natrotantite (Na2Ta4O11); DFT (r2SCAN); C_V,m at 50 K 61 J/(mol K); C_V,m at 100 K 148 J/(mol K); C_V,m at 200 K 264 J/(mol K); C_V,m at 298 K 325 J/(mol K); C_V,m at 600 K 391 J/(mol K); C_V,m at 1000 K 411 J/(mol K)
BaSr2TiO5 (space group Immm); DFT (r2SCAN); C_V,m at 50 K 38.7 J/(mol K); C_V,m at 100 K 94.5 J/(mol K); C_V,m at 200 K 160.2 J/(mol K); C_V,m at 298 K 189.0 J/(mol K); C_V,m at 600 K 214.2 J/(mol K); C_V,m at 1000 K 220.5 J/(mol K)
GaCrS3 (space group Pnma); DFT (r2SCAN); C_V,m at 50 K 19.5 J/(mol K); C_V,m at 100 K 53.5 J/(mol K); C_V,m at 200 K 95.0 J/(mol K); C_V,m at 298 K 109.5 J/(mol K); C_V,m at 600 K 120.5 J/(mol K); C_V,m at 1000 K 123.0 J/(mol K)
rhombohedral KGdTe2 (space group R-3m, no. 166); r2SCAN+rVV10; C_V,m at 50 K 53.2 J/(mol K); C_V,m at 100 K 83.6 J/(mol K); C_V,m at 200 K 95.2 J/(mol K); C_V,m at 298 K 97.6 J/(mol K); C_V,m at 600 K 99.2 J/(mol K); C_V,m at 1000 K 99.6 J/(mol K)